DFT results

W$_2$Al$_3$ (space group I4/mmm, No. 139) | DFT-LDA | atomic volume: 15.0 A^3/atom